Calculations on FeGe3Mn5 (P6_3/mcm) with r2SCAN meta-GGA yield a density of 7.32 g/cm³, an energy above competing phases of 69 meV/atom, a cohesive energy of 3.71 eV/atom and a states at Fermi level of 0.59 per eV per atom. With r2SCAN meta-GGA, we obtain for GeRuO4 (P21/c) a density of 6.61 g/cm³, an energy above competing phases of 3 meV/atom and a cohesive energy of 5.09 eV/atom. Calculations on Pt6GaSi (I-42m) with r2SCAN meta-GGA yield a density of 17.7 g/cm³. Measurements on HgTe (F-43m) find a density of 8.17 g/cm³. With optB86b-vdW, we obtain for HgTe (P3221) a density of 8.78 g/cm³ and an energy above competing phases of -75 meV/atom. Calculations on Li5SbO5 (C2/m) with r2SCAN+rVV10 yield a density of 3.73 g/cm³, an energy above competing phases of -13 meV/atom and a cohesive energy of 4.36 eV/atom. With r2SCAN+rVV10, we obtain for BrI2PZn3 (Pm) a density of 4.78 g/cm³, an energy above competing phases of 10 meV/atom and a cohesive energy of 2.45 eV/atom. With r2SCAN meta-GGA, we obtain for Ca3CSe (Cm) a density of 2.60 g/cm³, an energy above competing phases of 43 meV/atom, a cohesive energy of 4.26 eV/atom and a states at Fermi level of 0.34 per eV per atom. Calculations on Te4WZr (C2/m) (ISPIN = 1) with r2SCAN+rVV10 yield a density of 7.58 g/cm³, a cohesive energy of 4.58 eV/atom and a states at Fermi level of 0.272 per eV per atom.